intermetallic YRh (space group Cmcm, No. 63)
functional: r2SCAN
electric field gradient (EFG) Vzz at yttrium nuclei: 1.64 ×10²¹ V/m²
EFG asymmetry parameter η at the Y site: 0.75
electric field gradient (EFG) Vzz at rhodium nuclei: 4.70 ×10²¹ V/m²
EFG asymmetry parameter η at the Rh site: 0.04